Calculations on K₂PtTe₂ in Immm (temperature: 600) with PET-OMat, anharmonic (SCPH), on a structure that the potential relaxed and DFT didn't yield a vibrational entropy at 600 K from SCPH with a machine-learning potential of 321.5 J/(mol K) and a dynamical stabilization temperature (SCPH, machine-learned potential) of 0.0 K.